DFT results

[PBEsol] ZrRh in Pnma: room-temperature resistivity = 32.1 μΩ·cm
[PBEsol] Ti5W4 in P-3m1: room-temperature resistivity = 71.1 μΩ·cm